With DFT-HSE06, we obtain for TiCu [Cmmm] a calculated band gap of 0.00 eV. Calculations on Ba2AuNiSb2 [P-6m2] with PBEsol+SOC yield a calculated band gap of 0.00 eV. With an optimally tuned hybrid with spin-orbit coupling, we obtain for MgCd3S4 [Pmn21] a calculated band gap of 3.44 eV. Calculations on Ca5MgS6 [C2/m] with DFT-r2SCAN yield a calculated band gap of 2.93 eV. With r2SCAN+rVV10, we obtain for CsPbScI6 [P312] a calculated band gap of 2.69 eV. Calculations on MgBeTe2 [I-42d] with DD-RSH-CAM with spin-orbit coupling yield a calculated band gap of 2.97 eV. With DFT-r2SCAN, we obtain for hessite (Ag2Te) a calculated band gap of 0.00 eV. In experiments on Ag2Te (P21/c), the band gap is 0.02 eV. Calculations on BaAgCdCl6 [C2] with DFT-HSE06 yield a calculated band gap of 1.59 eV. With DFT-HSE06, we obtain for Hf5In [P4/mmm] a calculated band gap of 0.00 eV. With DFT-HSE06, we obtain for Na2HgSnS4 [I-4] a calculated band gap of 2.57 eV. With DFT-HSE06, we obtain for K3OsH7 [Fmm2] a calculated band gap of 4.03 eV. Calculations on SrFeO2 [Cmcm] with DFT-HSE06 yield a calculated band gap of 2.50 eV. Calculations on Ga2CrO5 [P-1] with r2SCAN+U yield a calculated band gap of 1.68 eV. Calculations on In2SeS [P3m1] with BEEF-vdW yield a calculated band gap of 0.68 eV. Calculations on MgZnS2 [I-42d] (pressure: 3 GPa) with DFT-PBEsol yield a calculated band gap of 2.87 eV. With HISS, we obtain for NbAuLi [Cmme] (in the NbAuAg lattice) a calculated band gap of 0.00 eV.